We ran Boltzmann equation in r2SCAN+rVV10, with Cu's mass set to 7 on chalcopyrite CuGaTe2 (I-42d, #122) (temperature: 300, mass of: Cu, mass: 7.0) and found that its orientation-averaged phonon thermal conductivity at 300 K from the Boltzmann transport equation using r²SCAN and a modified mass for one element is 27.81 W m⁻¹ K⁻¹, its phonon thermal conductivity κ_ph in the highest-κ direction at 300 K, from the Boltzmann equation with r2SCAN and a modified mass for one element is 28.36 W m⁻¹ K⁻¹, its lowest directional κ_L at 300 K (r2SCAN, phonon BTE, mass of one element altered) is 26.70 W m⁻¹ K⁻¹, its lattice thermal conductivity anisotropy κ_max/κ_min at 300 K with one element's mass changed (BTE, r2SCAN) is 1.06, its direction-averaged κ_L at 300 K without isotope scattering (r2SCAN phonon BTE, modified atomic mass for one element) is 29.29 W m⁻¹ K⁻¹ and its mean relative phonon linewidth at 300 K (BTE, r2SCAN, one element's mass changed) is 1.30 %.
When BPd2RuY (P4/mmm, #123) is calculated with r²SCAN, the partial DOS of Y 4d states at E_F per eV and Y atom is 0.038, the partial DOS of Ru 4d states at E_F per eV and Ru atom is 0.19, the partial DOS of Pd 4d states at E_F per eV and Pd atom is 0.085 and the partial DOS of B 2p states at E_F per eV and B atom is 0.087.
We ran r²SCAN on Ti6NiZn5 (Immm) and found that its average Bader charge of Ti is 1.13 e, its average Bader charge of Ni is -1.51 e and its average Bader charge of Zn is -1.05 e.
When W2AlC (P63/mmc) (-1.5% biaxial strain in the (10-10) plane) is calculated with PET-MAD-S 1.6 (machine-learned potential), the minimum optical phonon frequency ω_min at the Γ point (imaginary modes negative) is 56.00 1/cm.
We ran r2SCAN with HSE06 band edges on a magnesium interstitial in Mg3P2 (Ia-3, #206) (Δμ at the growth limit of lowest defect ΔH_f) (remark: further charges may be stable) and found that its defect formation energy E^f for a mid-gap Fermi level is -0.60 eV.
When GeIrNiO6 (P-31c, #163) is calculated with HSE, the electronic contribution to the dielectric constant is 8.64, the RI is 2.94, the birefringence δ is 0.437, the normal-incidence reflectivity from ε_∞ is 0.242 and the electronic polarisability is 15.9 Å³ per formula unit.
We ran r²SCAN on PdTe (P42/mmc, #131) and found that its bulk modulus is 72 GPa.
When CHf2Sb(11-20) surface (P63/mmc, #194) (8.4 Å slab) is calculated with PET-OMat-S (machine-learned potential), the surface energy γ is 1.72 J m⁻².
When Br7K3Ti (Cm, #8) is calculated with r2SCAN+rVV10 shifted to the HSE06 gap, the computed blueshift of the absorption onset from the bandgap is 0.03 eV, the direct-transition absorption onset at α = 10 × 10⁴ cm⁻¹ is 2.19 eV and the ideal PCE at 0.5 μm absorber thickness (direct transitions only) is 21.5 %.
When CaGeLi2 (Fm-3m, #225) is calculated with HSEsol, the Poisson's ratio (Voigt–Reuss–Hill average) is 0.196, the longitudinal acoustic velocity (polycrystalline average) is 5.320 km s⁻¹, the S-wave velocity of the polycrystalline material is 3.272 km s⁻¹ and the Debye temperature (elastic) is 413.8 K.
We ran r2SCAN+rVV10 on hexagonal NiSb(0001)/cubic LaSn3(111) and found that its minimum atom–atom distance between film and substrate is 2.48 Å.
When ordered IrGe0.5Si0.5 (P21/c, #14) is calculated with r²SCAN, the free-carrier plasma frequency is 3.83 eV, the r.m.s. Fermi speed is 4.63 ×10⁵ m/s, the ρλ is 16.6 ×10⁻¹⁶ Ω m², the plasma frequency along the direction where it is lowest is 2.58 eV, the ħω_p (max) is 5.52 eV and the ρλ product along the best axis is 8.95 ×10⁻¹⁶ Ω m².
When electrons in La2MgO4 (Cmce, #64) is calculated with HSE06+SOC, the largest ratio of power factor to scattering time at 300 K is 4.6 ×10¹⁰ W/(m K² s), the largest ratio of power factor to scattering time at 600 K is 12 ×10¹⁰ W/(m K² s) and the largest ratio of power factor to scattering time at 900 K is 22 ×10¹⁰ W/(m K² s).
We ran r2SCAN with HSE06 band edges on a selenium-on-sulfur antisite in B2Cu2S3Se (C2, #5) (4c position, (x, y, z) = (0.25, 0.77, 0.31), growth chemical potentials minimizing the defect's E_form) and found that its ΔE_f(q = 0) with the Fermi energy at the VBM is 0.16 eV, its ΔE_f(q = -1) with the Fermi energy at the VBM is 3.25 eV and its ΔE_f(q = -2) with the Fermi energy at the VBM is 5.71 eV.
We ran r²SCAN on Sr2RhIrN2 (Pmmm) and found that its resistivity–mean free path product along the worst axis is 128 ×10⁻¹⁶ Ω m².
When lead substituting for hafnium in HfO2 (Pca21, #29) is calculated with DD-RSH-CAM, the trap level E_t − E_v (2−/0) is 3.68 eV and the trap depth E_c − E_t (2−/0) is 3.50 eV.